First-principles data

compound & space group & theory & result \\
\hline
CuK$_{3}$Cl$_{5}$ & I422 & r²SCAN+U+rVV10 & site moments (Cu) 0.61 μB \\
GdRb$_{3}$P$_{2}$S$_{8}$ & P2$_{1}$ & r²SCAN+rVV10 & site moments (Gd) 6.98 μB \\
SnMgY & Pnma & DFT (r2SCAN) & site moments (Y) 0.22 μB; site moments (Mg) 0.03 μB; site moments (Sn) -0.04 μB \\
MnMgCu$_{2}$S$_{4}$ & I$\bar{4}$2m & DFT (r2SCAN) & site moments (Cu) -0.28 μB; site moments (Mn) 3.62 μB; site moments (S) -0.10 μB \\
Y$_{5}$Si$_{2}$Bi & I4/mcm & DFT (r2SCAN) & site moments (Si) -0.04 μB; site moments (Bi) -0.05 μB \\
NiLaBaO$_{4}$ & I4mm & r²SCAN+U & site moments (Ni) 1.25 μB \\
YCo4Al & P-6m2 & DFT (r2SCAN) & site moments (Y) -0.25 μB; site moments (Al) -0.06 μB \\
MoLi$_{2}$RbBr$_{8}$ & P$\bar{1}$ & r²SCAN+U+rVV10 & site moments (Mo) 1.51 μB \\
Y2WCrC3 & Cm & DFT (r2SCAN) & site moments (Cr) 0.90 μB \\
CaPuO$_{8}$Se$_{2}$ & P$\bar{1}$ & r²SCAN+U & site moments (Pu) 1.65 μB \\
Bi$_{2}$Gd$_{2}$Cs$_{2}$S & I4/mmm & r²SCAN+rVV10 & site moments (Gd) 7.00 μB; site moments (Bi) -0.11 μB; site moments (S) -0.05 μB \\
BiIn$_{2}$Y$_{5}$ & I4/mcm & DFT (r2SCAN) & site moments (Bi) -0.05 μB \\
V$_{2}$Cr$_{2}$MgS$_{8}$ & Imm2 & DFT (r2SCAN) & site moments (Cr) 2.71 μB; site moments (V) 1.18 μB \\
CrMgTl$_{2}$F$_{6}$ & I4/mmm & r²SCAN+U & site moments (Cr) 3.15 μB \\
RhFe$_{3}$O & Pm$\bar{3}$m & DFT (r2SCAN) & site moments (Fe) 2.83 μB; site moments (Rh) 0.90 μB; site moments (O) 0.09 μB \\
ZnFe$_{4}$Zr & F$\bar{4}$3m & DFT (r2SCAN) & site moments (Zr) -0.64 μB; site moments (Fe) 2.49 μB; site moments (Zn) -0.12 μB \\